First-principles data

Sc4Ir3Pd (P4/mmm) by r2SCAN meta-GGA -> width of the photon-energy range with hyperbolic dispersion 0.00 eV, average interband ε₂ between 800 and 2500 nm 47
Mg2Pd5Sb2 (P4/mmm) by r2SCAN meta-GGA -> width of the photon-energy range with hyperbolic dispersion 0.00 eV, average interband ε₂ between 800 and 2500 nm 48